First-principles data

## tetragonal La₂Au₃Al₄Sb [#115]
r2SCAN results
ρλ along the worst axis: 32.9 ×10⁻¹⁶ Ω m²

## orthorhombic AgPb₄ [#68]
PET-OMAD-S (machine-learned potential) results
cell volume per atom: 28.5 Å^3/atom